formula  space group  functional  result
cubic SrCu3Si4O12  Im-3  MACE-MPA-0 (machine-learned potential)  volume of the conventional unit cell 357.8 Å³; number of formula units Z 2
trigonal SnPt2S6  P-3m1  rev-vdW-DF2  volume of the conventional unit cell 178.6 Å³; number of formula units Z 1
orthorhombic SnHfO4  Cmmm  PBE  volume of the conventional unit cell 152.2 Å³; number of atoms in the cell 12; volume per atom 12.68 Å³
tetragonal ordered PbTe0.5Se0.5  P4/mmm  PET-OMAD-S (machine-learned potential)  volume of the conventional unit cell (4 atoms) 124.5 Å³
SrRu2As2  I4/mmm  r2SCAN  volume of the conventional unit cell 199.3 Å³; number of atoms in the cell 10
monoclinic Y2O3  P21/m  PBEsol  volume of the conventional unit cell (Z = 4) 268.6 Å³
Cd2Hg3Te5  I-4m2  revTPSS  volume of the conventional unit cell (20 atoms) 709.5 Å³
orthorhombic FePd3Cu  Cmcm  MACE-MPA-0 (machine-learned potential)  volume of the conventional unit cell 284.0 Å³; number of formula units Z 4
cubic Laves phase YAl2  -  r2SCAN  volume of the conventional unit cell 484.6 Å³; number of atoms in the cell 24; volume per atom 20.19 Å³
In2SiSTe2  P3m1  r2SCAN  volume of the conventional unit cell 161.4 Å³; number of atoms in the cell 6
rhombohedral AlSiP  R3m  PET-MAD-S 1.6 (machine-learned potential)  volume of the conventional unit cell (hexagonal axes) 370.2 Å³; number of formula units Z 6
Ga2SeS  P-3m1  LDA  volume of the conventional unit cell 177.6 Å³; number of atoms in the cell 8
orthorhombic MnFeCo3Pt3  Pmmm  PET-OMat-S (machine-learned potential)  volume of the conventional unit cell 101.7 Å³; number of formula units Z 1
tetragonal Ba2CuO4  I4/mmm  WC  volume of the conventional unit cell 204.9 Å³; number of formula units Z 2; volume per atom 14.64 Å³
tetragonal Sr2NbSnO6  P4/mmm  PBEsol  volume of the conventional unit cell 133.7 Å³; number of formula units Z 1
monoclinic Na2BeB2O5  C2/c  r2SCAN+rVV10  volume of the conventional unit cell 402.0 Å³; number of atoms in the cell 40
tetragonal CsMg4Sb2P  P4/mmm  r2SCAN+rVV10  volume of the conventional unit cell (8 atoms) 231.9 Å³; volume per atom 28.99 Å³
TiN  -  PBE  volume of the conventional unit cell (Z = 4) 76.72 Å³
orthorhombic V3Pt5  Amm2  r2SCAN  volume of the conventional unit cell (Z = 2) 229.8 Å³; volume per atom 14.36 Å³
NaI2  C2/m  HSE06  volume of the conventional unit cell (12 atoms) 481.9 Å³
rhombohedral CsClF6  R-3  LDA  volume of the conventional unit cell (hexagonal axes, Z = 3) 362.9 Å³
α-AgF2  -  rVV10  volume of the conventional unit cell 170.8 Å³; number of atoms in the cell 12
tetragonal GeHfO3  I4/m  PBEsol  volume of the conventional unit cell (40 atoms) 616.0 Å³
cubic Xe  Im-3m  r2SCAN+D3(BJ)  volume of the conventional unit cell 125.8 Å³; number of atoms in the cell 2
orthorhombic InAlAsP  Pmm2  PBEsol  volume of the conventional unit cell 96.10 Å³; number of atoms in the cell 4
monoclinic Mg2CuGe2  C2/m  r2SCAN  volume of the conventional unit cell 351.0 Å³; number of atoms in the cell 20
hexagonal ZrPd2Ga  P63/mmc  r2SCAN  volume of the conventional unit cell 136.6 Å³; number of atoms in the cell 8
rhombohedral PbHgSeTe  R3m  PBEsol  volume of the conventional unit cell (hexagonal axes, Z = 3) 332.1 Å³; volume per atom 27.68 Å³
tetragonal KLiTh2O5  I4/mcm  r2SCAN  volume of the conventional unit cell (Z = 4) 526.7 Å³; volume per atom 14.63 Å³
rhombohedral GaSb2  R-3m  r2SCAN+rVV10  volume of the conventional unit cell (hexagonal axes, Z = 6) 551.9 Å³
tetragonal Au4TiS4  I-42m  PBEsol  volume of the conventional unit cell 375.6 Å³; number of atoms in the cell 18; volume per atom 20.86 Å³
rhombohedral Mg3Hg4STe6  R3m  PBEsol  volume of the conventional unit cell (hexagonal axes, 42 atoms) 1365 Å³